Simulation summary

Within N12-SX, Sn at the Ge position (Sn_Ge) (site 1 of 2) in BeCdGe2P4 [I-4, tetragonal] (1 out of 10) is found to have a calculated largest gap near E_F of 1.928 eV and a calculated energy separation between the highest filled and lowest empty states of 1.928 eV.
Within r²SCAN+rVV10, Y at the Sc position (Y_Sc) (site 1 of 2) in scandium(III) selenide [C2/c, monoclinic] (1 out of 12) is found to have a calculated largest gap near E_F of 0.986 eV and a calculated energy separation between the highest filled and lowest empty states of 0.986 eV. Measurements on undoped Sc2Se3 (Fddd) find a band gap of 2.13 eV.